Simulation summary

compound; space group; functional; magnetic moment [μB/formula unit]
Sc4CoCu3; P4/mmm; HISS; 0.58